When Hf₃MoMn₈ intermetallic [#1] is calculated with r²SCAN, the single-crystal elastic constant C45 is -1.5 GPa, the single-crystal elastic constant C46 is -0.7 GPa and the single-crystal elastic constant C56 is -7.0 GPa.

When HgZn₂Se₃ (mercury zinc selenide) [#9] is calculated with r²SCAN+rVV10, the single-crystal elastic constant C11 is 100 GPa, the single-crystal elastic constant C12 is 48.1 GPa, the single-crystal elastic constant C13 is 40.4 GPa, the single-crystal elastic constant C22 is 101 GPa, the single-crystal elastic constant C23 is 40.1 GPa and the single-crystal elastic constant C33 is 105 GPa.